Calculated properties

We ran HSE06 + spin-orbit coupling on the junction between InAs1−xSbx (x = 0.0625) and In0.75Al0.25As0.875Sb0.125 on InAs0.9375Sb0.0625(110) and found that its conduction band offset of In0.75Al0.25As0.875Sb0.125 with respect to InAs0.9375Sb0.0625 is 0.256 eV, its valence band offset of InAs0.9375Sb0.0625 with respect to In0.75Al0.25As0.875Sb0.125 is -0.004 eV, its computed band gap E_g of InAs0.9375Sb0.0625 is 0.207 eV and its computed band gap E_g of In0.75Al0.25As0.875Sb0.125 is 0.459 eV. We ran r2SCAN on orthorhombic Ga3Pt2Ba (space group Cmcm) and found that its mean Bader basin volume V_Bader of Ba is 25.9 Å^3, its mean Bader basin volume V_Bader of Pt is 22.8 Å^3 and its mean Bader basin volume V_Bader of Ga is 16.1 Å^3. We ran SCAN0 on tetragonal gallium phosphide (GaP) (space group P4_2/mnm) and found that its computed E_g is 2.68 eV. In the lab, GaP (phase not stated) shows a band gap of 2.26 eV (indirect, approximate). We ran r2SCAN on orthorhombic TcWTaC2N (space group Pmm2) and found that its enthalpy of formation is -0.46 eV/atom.